Computed values

formula	space group	case	lab value	method	remark	calculated band gap [eV]
hexagonal InAlSe2S	P61	-	-	r2SCAN+rVV10	-	2.1
orthorhombic CoPtNi2SiGe	Imm2	-	-	SOGGA	-	0.0
beta-gallium(II) sulfide	-	geometry from r2SCAN plus rVV10 nonlocal correlation	band gap 2.5 eV	r2SCAN0	-	3.2
trigonal KCaTmBr6	P-31c	-	-	DFT-HSE06	4f levels left out	5.9
orthorhombic Al2B2N3As	Imm2	-	-	HLE16	-	1.6
AlTi4N3	P63/mmc	-	band gap 0 eV (a metal, no gap)	DFT-r2SCAN	-	0.0
BaZn2Sb2	P-3m1	(11-20) surface, 9.1 Å film	-	HSE12s	-	1.2
tetragonal Sc2CuAl	P4/mmm	-	-	vdW-DF2	-	0.0
rhombohedral MnCu6Au12	R-3	-	-	DFT-r2SCAN	-	0.0
rhombohedral BaY2Be2As4	R-3m	-	-	DFT-HSE06	-	0.3
MgZnS2	P3m1	+2.4% biaxial strain in the (0001) plane	-	DFT-r2SCAN	-	2.8
tetragonal La5AgZn4	P4/mmm	(110) face, thickness t = 7.9 Å	-	HSE12s	-	0.0